Computed values

r2SCAN+rVV10 predicts that the palladium platinum selenide PdPtSe4 [P2/m] has a states at the Fermi level per eV per atom of its element (Pd 4d) of 0.35, a states at the Fermi level per eV per atom of its element (Pt 5d) of 0.18 and a states at the Fermi level per eV per atom of its element (Se 4p) of 0.30.
r2SCAN meta-GGA predicts that V3Mo2Ru intermetallic [Cmmm] has a states at the Fermi level per eV per atom of its element (V 3d) of 0.45, a states at the Fermi level per eV per atom of its element (Mo 4d) of 0.53 and a states at the Fermi level per eV per atom of its element (Ru 4d) of 0.40.
r2SCAN meta-GGA gives Ti8Ta2Nb [C2/m] a states at the Fermi level per eV per atom of its element (Ti 3d) of 1.12, a states at the Fermi level per eV per atom of its element (Ta 5d) of 0.84 and a states at the Fermi level per eV per atom of its element (Nb 4d) of 0.86.
r2SCAN meta-GGA gives CaAu6Zn6 [Immm] a states at the Fermi level per eV per atom of its element (Ca 3d) of 0.34, a states at the Fermi level per eV per atom of its element (Au 5d) of 0.052 and a states at the Fermi level per eV per atom of its element (Zn 3d) of 0.007.
r2SCAN+rVV10 predicts that La4SnAsTe2 [P2/m] has a states at the Fermi level per eV per atom of its element (Te 5s) of 0.002 and a states at the Fermi level per eV per atom of its element (Te 5p) of 0.054.
r2SCAN meta-GGA predicts that the scandium platinum germanide Sc2PtGe2 [P4/mbm] has a states at the Fermi level per eV per atom of its element (Sc 3d) of 0.64, a states at the Fermi level per eV per atom of its element (Pt 5d) of 0.23, a states at the Fermi level per eV per atom of its element (Ge 4s) of 0.026 and a states at the Fermi level per eV per atom of its element (Ge 4p) of 0.11.
r2SCAN meta-GGA gives LaSc2 intermetallic [C2/m] a states at the Fermi level per eV per atom of its element (La 5d) of 0.96, a states at the Fermi level per eV per atom of its element (La 4f) of 0.13 and a states at the Fermi level per eV per atom of its element (Sc 3d) of 1.17.
r2SCAN meta-GGA predicts that Au3Zn2Sn2 [C2/m] has a states at the Fermi level per eV per atom of its element (Au 5d) of 0.073, a states at the Fermi level per eV per atom of its element (Zn 3d) of 0.006, a states at the Fermi level per eV per atom of its element (Sn 5s) of 0.060 and a states at the Fermi level per eV per atom of its element (Sn 5p) of 0.53.
r2SCAN meta-GGA gives the copper germanide Cu2Ge [P-62m] a states at the Fermi level per eV per atom of its element (Cu 3d) of 0.11, a states at the Fermi level per eV per atom of its element (Ge 4s) of 0.075 and a states at the Fermi level per eV per atom of its element (Ge 4p) of 0.38.
r2SCAN meta-GGA predicts that Y3IrPtAl2Sn2 [Amm2] has a states at the Fermi level per eV per atom of its element (Y 4d) of 0.49, a states at the Fermi level per eV per atom of its element (Ir 5d) of 0.26, a states at the Fermi level per eV per atom of its element (Pt 5d) of 0.23, a states at the Fermi level per eV per atom of its element (Al 3p) of 0.23, a states at the Fermi level per eV per atom of its element (Sn 5s) of 0.017 and a states at the Fermi level per eV per atom of its element (Sn 5p) of 0.23.
r2SCAN meta-GGA gives Ni7SiAs2P2 [I4/mmm] a states at the Fermi level per eV per atom of its element (Ni 3d) of 0.33, a states at the Fermi level per eV per atom of its element (Si 3p) of 0.18, a states at the Fermi level per eV per atom of its element (As 4s) of 0.067, a states at the Fermi level per eV per atom of its element (As 4p) of 0.39 and a states at the Fermi level per eV per atom of its element (P 3p) of 0.24.
r2SCAN meta-GGA predicts that Zr6Pd7Al16 intermetallic [Fm-3m] has a states at the Fermi level per eV per atom of its element (Zr 4d) of 0.59, a states at the Fermi level per eV per atom of its element (Pd 4d) of 0.080 and a states at the Fermi level per eV per atom of its element (Al 3p) of 0.15.
r2SCAN meta-GGA gives Sc4Mg5Ag intermetallic [P4/mmm] a states at the Fermi level per eV per atom of its element (Sc 3d) of 1.41 and a states at the Fermi level per eV per atom of its element (Ag 4d) of 0.021.
r2SCAN+rVV10 gives the lead tin selenide Pb3SnSe4 [P4/mmm] a states at the Fermi level per eV per atom of its element (Pb 6s) of 0.00, a states at the Fermi level per eV per atom of its element (Pb 6p) of 0.004, a states at the Fermi level per eV per atom of its element (Sn 5s) of 0.002, a states at the Fermi level per eV per atom of its element (Sn 5p) of 0.004 and a states at the Fermi level per eV per atom of its element (Se 4p) of 0.001.
r2SCAN meta-GGA predicts that Zn3Ga2Al intermetallic [P6_3/mmc] has a states at the Fermi level per eV per atom of its element (Zn 3d) of 0.013, a states at the Fermi level per eV per atom of its element (Ga 4s) of 0.10, a states at the Fermi level per eV per atom of its element (Ga 4p) of 0.31 and a states at the Fermi level per eV per atom of its element (Al 3p) of 0.26.
r2SCAN+U gives the copper rhodium oxide CuRhO3 [Cmmm] a states at the Fermi level per eV per atom of its element (Cu 3d) of 0.089, a states at the Fermi level per eV per atom of its element (Rh 4d) of 1.28 and a states at the Fermi level per eV per atom of its element (O 2p) of 0.35.